First-principles data

We ran r2SCAN with HSE06 band edges on an Al_Ge center in ilmenite-type zinc metagermanate (remark: further charges may be stable) and found that its emission width at 300 K (electron capture at charge 0) is 0.63 eV.
We ran r2SCAN+rVV10 with HSE06 band edges on a V_Bi center in Rb3Ac2BiS6 (rubidium actinium bismuth sulfide) (C2/m) and found that its emission width at 300 K (electron capture at charge +1) is 0.64 eV.
When Ni on In's site in CdInAsS (R3m) is calculated with r2SCAN+rVV10 with HSE06 band edges, the emission width at 300 K (electron capture at charge 0) is 0.24 eV.
When an Al_Si center in dehydroxylated pyrophyllite (Al2Si4O11) (P-1) (2i position, fractional coordinates 0.41, 0.14, 0.3) is calculated with r2SCAN+rVV10 with HSE06 band edges (remark: further charges may be stable), the emission width at 300 K (electron capture at charge 0) is 0.78 eV.
We ran r2SCAN+rVV10 with HSE06 band edges on an Al_Ge center in Ba2GeS4 (Pnma) (remark: The perfect crystal gains by a distortion that a defect or a carrier set off in another calculation, so it is probably unstable at 0 K, and these numbers are for the undistorted form) and found that its emission width at 300 K (electron capture at charge 0) is 0.47 eV.